## Ni$_{5}$Pt$_{7}$ (Pm)
r²SCAN results
cell volume: 163.8 Å³
number of formula units Z: 1

## FeNiO$_{3}$ (R$\bar{3}$)
PBEsol results
remark: doubtful
unit cell volume (hexagonal axes): 260.9 Å³
number of atoms in the cell: 30
volume per atom: 8.697 Å³

## Rb$_{4}$MgCl$_{6}$ (R$\bar{3}$c)
r2SCAN+rVV10 results
unit cell volume (hexagonal axes, 66 atoms): 1993 Å³

## ordered Na$_{0.5}$Li$_{0.5}$TaS$_{3}$ (Cmmm)
r²SCAN results
volume of the conventional unit cell (20 atoms): 406.7 Å³

## Y$_{3}$InN$_{4}$ (Pmmm)
PBEsol results
unit-cell volume: 111.3 Å³
number of formula units Z: 1

## Li5Mg3 (Cmmm)
PBE results
unit cell volume: 323.0 Å³
number of atoms in the cell: 16

## AuSnAs (P3m1)
PET-OMAD-S (machine-learned potential) results
unit cell volume (Z = 1): 64.13 Å³
volume per atom: 21.38 Å³

## CuAuTa$_{2}$Se$_{5}$ (P2$_{1}$/m)
r2SCAN+rVV10 results
unit cell volume: 381.2 Å³
number of formula units Z: 2

## K2TaBr6 (Fm-3m)
LDA results
unit cell volume: 1008 Å³
number of atoms in the cell: 36
volume per atom: 27.99 Å³

## HfZrO (P2/m)
HSE06 results
unit cell volume: 93.10 Å³
number of formula units Z: 2

## TlGaPAs (Pmm2)
PET-MAD-S 1.6 (machine-learned potential) results
conventional cell volume: 100.5 Å³
number of atoms in the cell: 4

## ordered SrCuSi$_{0.75}$Ge$_{1.25}$ (Cm)
PBEsol results
unit cell volume (32 atoms): 626.8 Å³

## Sr$_{3}$Tl (P4/mmm)
r²SCAN results
volume of the unit cell (Z = 1): 179.7 Å³

## CuHg2GaTe4 (I-42m)
r²SCAN results
unit cell volume (Z = 2): 499.7 Å³
volume per atom: 31.23 Å³

## Mg$_{8}$PdZn$_{3}$ (P2)
r²SCAN results
cell volume: 689.4 Å³
number of atoms in the cell: 36
volume per atom: 19.15 Å³

## tetragonal ClLi$_{2}$RbSe (I4mm)
LAK results
unit cell volume (10 atoms): 239.5 Å³